Simulation summary

TaTi7N8 (Fm-3m) / PBEsol + SOC / highest phonon energy ħω_max 79 meV